Within r2SCAN+U, BaLaMnNbO6 (space group P1) is found to have an entropy of lattice vibrations at 50 K of 20 J/(mol K), an entropy of lattice vibrations at 100 K of 68 J/(mol K), an entropy of lattice vibrations at 200 K of 164 J/(mol K), an entropy of lattice vibrations at 298 K of 240 J/(mol K), an entropy of lattice vibrations at 600 K of 396 J/(mol K) and an entropy of lattice vibrations at 1000 K of 520 J/(mol K). ordered Hf0.875Zr0.125O2 (space group P1) was studied in DFT (r2SCAN), where its entropy of lattice vibrations at 50 K equals 3.3 J/(mol K), its entropy of lattice vibrations at 100 K equals 12.9 J/(mol K), its entropy of lattice vibrations at 200 K equals 35.7 J/(mol K), its entropy of lattice vibrations at 298 K equals 55.8 J/(mol K), its entropy of lattice vibrations at 600 K equals 100.2 J/(mol K) and its entropy of lattice vibrations at 1000 K equals 136.8 J/(mol K). CsErZnTe3 (space group Cmcm) was studied in r2SCAN+rVV10, where its entropy of lattice vibrations at 50 K equals 58.8 J/(mol K), its entropy of lattice vibrations at 100 K equals 132.6 J/(mol K), its entropy of lattice vibrations at 200 K equals 226.8 J/(mol K), its entropy of lattice vibrations at 298 K equals 285.0 J/(mol K), its entropy of lattice vibrations at 600 K equals 388.2 J/(mol K) and its entropy of lattice vibrations at 1000 K equals 464.4 J/(mol K). CH3NH3F (space group R3m) was studied in r2SCAN+rVV10, where its entropy of lattice vibrations at 50 K equals 10.8 J/(mol K), its entropy of lattice vibrations at 100 K equals 34.2 J/(mol K), its entropy of lattice vibrations at 200 K equals 72.9 J/(mol K), its entropy of lattice vibrations at 298 K equals 101.7 J/(mol K), its entropy of lattice vibrations at 600 K equals 171.0 J/(mol K) and its entropy of lattice vibrations at 1000 K equals 243.0 J/(mol K). elpasolite-type AlNaRb2F6 was studied in DFT (r2SCAN), where its entropy of lattice vibrations at 50 K equals 23 J/(mol K), its entropy of lattice vibrations at 100 K equals 79 J/(mol K), its entropy of lattice vibrations at 200 K equals 183 J/(mol K), its entropy of lattice vibrations at 298 K equals 263 J/(mol K), its entropy of lattice vibrations at 600 K equals 422 J/(mol K) and its entropy of lattice vibrations at 1000 K equals 546 J/(mol K). palladium thiophosphate (Pd3P2S8) (space group P-3m1) was studied in r2SCAN+rVV10, where its entropy of lattice vibrations at 50 K equals 44 J/(mol K), its entropy of lattice vibrations at 100 K equals 117 J/(mol K), its entropy of lattice vibrations at 200 K equals 251 J/(mol K), its entropy of lattice vibrations at 298 K equals 355 J/(mol K), its entropy of lattice vibrations at 600 K equals 562 J/(mol K) and its entropy of lattice vibrations at 1000 K equals 723 J/(mol K). Within r2SCAN+rVV10, Ga5CuTe8 (space group P-42m) is found to have an entropy of lattice vibrations at 50 K of 98 J/(mol K), an entropy of lattice vibrations at 100 K of 242 J/(mol K), an entropy of lattice vibrations at 200 K of 447 J/(mol K), an entropy of lattice vibrations at 298 K of 577 J/(mol K), an entropy of lattice vibrations at 600 K of 816 J/(mol K) and an entropy of lattice vibrations at 1000 K of 994 J/(mol K). La3ZrSb5 (space group P63/mcm) was studied in r2SCAN+rVV10, where its entropy of lattice vibrations at 50 K equals 55.8 J/(mol K), its entropy of lattice vibrations at 100 K equals 158.4 J/(mol K), its entropy of lattice vibrations at 200 K equals 296.1 J/(mol K), its entropy of lattice vibrations at 298 K equals 382.5 J/(mol K), its entropy of lattice vibrations at 600 K equals 537.3 J/(mol K) and its entropy of lattice vibrations at 1000 K equals 651.6 J/(mol K).